Computed values

beryl (Al₂Be₃Si₆O₁₈) by r²SCAN -> lattice vibrational entropy at 50 K 9 J/(mol K), lattice vibrational entropy at 100 K 55 J/(mol K), lattice vibrational entropy at 200 K 194 J/(mol K), lattice vibrational entropy at 298 K 339 J/(mol K), lattice vibrational entropy at 600 K 708 J/(mol K), lattice vibrational entropy at 1000 K 1038 J/(mol K) [experiment: standard entropy = 346.7 J/(mol K) (beryl, 298.15 K)]
CsCl-type CsI (Pm-3m) by r2SCAN+rVV10 -> molar heat capacity at constant volume at 50 K 40.6 J/(mol K), molar heat capacity at constant volume at 100 K 47.2 J/(mol K), molar heat capacity at constant volume at 200 K 49.2 J/(mol K), molar heat capacity at constant volume at 298 K 49.6 J/(mol K), molar heat capacity at constant volume at 600 K 49.8 J/(mol K), molar heat capacity at constant volume at 1000 K 49.8 J/(mol K) [experiment: heat capacity = 52 J/(mol K) (300 K)]
AgTaBa (Pmmn, No. 59) by PET-MAD, harmonic, at constant volume, on a structure that the potential relaxed and DFT didn't -> harmonic heat capacity at 298 K by a learned potential 73.5 J/(mol K)
Ni4GeB (C2/c) by r²SCAN -> formation energy relative to the convex hull 45 meV/atom, cohesion energy 5.02 eV atom⁻¹, Fermi-level density of states 0.53 per eV per atom, unrenormalised electronic heat capacity coefficient 7.44 mJ/(mol K²), D_calc 8.57 g/cm3
YbPd3B (Pm-3m) by r²SCAN -> formation energy relative to the convex hull 148 meV/atom, cohesion energy 4.71 eV atom⁻¹, Fermi-level density of states 1.55 per eV per atom, unrenormalised electronic heat capacity coefficient 18.30 mJ/(mol K²), D_calc 10.7 g/cm3, formation energy with SOC -0.616 eV atom⁻¹
Heusler GaCo₂Hf by PBEsol+DMFT -> Sommerfeld coefficient γ 25.548 mJ/(mol K²)
Ba2In6Sn3 (P-62m) by r²SCAN -> formation energy relative to the convex hull 114 meV/atom, cohesion energy 2.90 eV atom⁻¹, Fermi-level density of states 0.47 per eV per atom, unrenormalised electronic heat capacity coefficient 12.1 mJ/(mol K²), D_calc 6.30 g/cm3, formation energy with SOC -0.333 eV atom⁻¹
Ge₂MoTe₄ (C2/m, No. 12) by PBEsol+DMFT -> Sommerfeld coefficient γ 6.930 mJ/(mol K²)
Ni2VS3 (P21/m) by r2SCAN+rVV10 -> formation energy relative to the convex hull 113 meV/atom, cohesion energy 4.69 eV atom⁻¹, Fermi-level density of states 0.46 per eV per atom, unrenormalised electronic heat capacity coefficient 6.54 mJ/(mol K²), D_calc 4.55 g/cm3
BiZrHf (P4/nmm, No. 129) by r²SCAN -> formation energy relative to the convex hull 46 meV/atom, cohesion energy 5.06 eV atom⁻¹, Fermi-level density of states 0.70 per eV per atom, unrenormalised electronic heat capacity coefficient 4.95 mJ/(mol K²), D_calc 11.29 g/cm3, formation energy with SOC -0.250 eV atom⁻¹
Co₅FeTi₄ (P4/mmm, No. 123) by r²SCAN -> formation energy relative to the convex hull 8 meV/atom, cohesion energy 5.07 eV atom⁻¹, Fermi-level density of states 0.47 per eV per atom, unrenormalised electronic heat capacity coefficient 11.0 mJ/(mol K²), D_calc 6.94 g/cm3
Ag₆LaSr₅ (Immm, No. 71) by r²SCAN -> formation energy relative to the convex hull 48 meV/atom, cohesion energy 2.75 eV atom⁻¹, Fermi-level density of states 0.77 per eV per atom, unrenormalised electronic heat capacity coefficient 21.7 mJ/(mol K²), D_calc 5.81 g/cm3
Sn₃Mg₄Ca (P4/mmm, No. 123) by r²SCAN -> formation energy relative to the convex hull 47 meV/atom, cohesion energy 2.69 eV atom⁻¹, Fermi-level density of states 0.17 per eV per atom, unrenormalised electronic heat capacity coefficient 3.12 mJ/(mol K²), D_calc 3.86 g/cm3, formation energy with SOC -0.349 eV atom⁻¹
LuCuSe2 (P3m1) by r2SCAN, harmonic, at constant volume -> harmonic phonon specific heat C_ph at 298 K using the r2SCAN functional 96.0 J/(mol K)
RuLaGe (P4/nmm, No. 129) by r²SCAN -> lattice vibrational entropy at 50 K 13.8 J/(mol K), lattice vibrational entropy at 100 K 41.1 J/(mol K), lattice vibrational entropy at 200 K 83.4 J/(mol K), lattice vibrational entropy at 298 K 111.3 J/(mol K), lattice vibrational entropy at 600 K 162.3 J/(mol K), lattice vibrational entropy at 1000 K 200.1 J/(mol K)
Al₂MgS₄ (I4̄, No. 82) by r2SCAN+rVV10, quasi-harmonic to first order, at constant pressure, with the electrons' part, if any -> r2SCAN-calculated heat capacity Cp at 300 K 147.7 J/(mol K)
SrCaMg4 (F-43m) by r²SCAN -> formation energy relative to the convex hull 7 meV/atom, cohesion energy 1.90 eV atom⁻¹, Fermi-level density of states 0.71 per eV per atom, unrenormalised electronic heat capacity coefficient 10.02 mJ/(mol K²), D_calc 2.08 g/cm3
TlI2Br6 (C2/c) by r2SCAN+rVV10 -> formation energy relative to the convex hull 52 meV/atom, cohesion energy 1.81 eV atom⁻¹, Fermi-level density of states 0.32 per eV per atom, unrenormalised electronic heat capacity coefficient 6.84 mJ/(mol K²), D_calc 4.86 g/cm3, formation energy with SOC -0.239 eV atom⁻¹
Fe₁₂La₂Si₇ (P6̄, No. 174) by r²SCAN -> formation energy relative to the convex hull 130 meV/atom, cohesion energy 4.83 eV atom⁻¹, Fermi-level density of states 0.64 per eV per atom, unrenormalised electronic heat capacity coefficient 31.7 mJ/(mol K²), D_calc 6.44 g/cm3
Ga₂Pd (Fm3̄m, No. 225) by GGA-PBEsol -> softest optical mode frequency at q = 0 (negative if unstable) 160.0 cm⁻¹, average linear thermal expansion coefficient at 300 K 12.02 ppm/K, macroscopic Grüneisen parameter at 300 K 1.671, C_p at 300 K 74.01 J/(mol K), entropy S at T = 298.15 K 118.05 J/(mol K)
Zn₄Ag₃Co (P4/mmm, No. 123) by PBEsol+DMFT -> Sommerfeld coefficient γ 7.248 mJ/(mol K²)
MnCa₅P₄ (Cm, No. 8) by r²SCAN -> lattice vibrational entropy at 50 K 25 J/(mol K), lattice vibrational entropy at 100 K 92 J/(mol K), lattice vibrational entropy at 200 K 217 J/(mol K), lattice vibrational entropy at 298 K 305 J/(mol K), lattice vibrational entropy at 600 K 472 J/(mol K), lattice vibrational entropy at 1000 K 598 J/(mol K)
Au₂AgSc₃ (P3̄m1, No. 164) by r²SCAN -> formation energy relative to the convex hull 7 meV/atom, cohesion energy 4.31 eV atom⁻¹, Fermi-level density of states 0.64 per eV per atom, unrenormalised electronic heat capacity coefficient 9.06 mJ/(mol K²), D_calc 9.03 g/cm3, formation energy with SOC -0.701 eV atom⁻¹
HfNpU₂N₄ (P2/m, No. 10) by r²SCAN -> formation energy relative to the convex hull 20 meV/atom, cohesion energy 6.75 eV atom⁻¹, Fermi-level density of states 0.64 per eV per atom, unrenormalised electronic heat capacity coefficient 12.00 mJ/(mol K²), D_calc 14.14 g/cm3, formation energy with SOC -1.671 eV atom⁻¹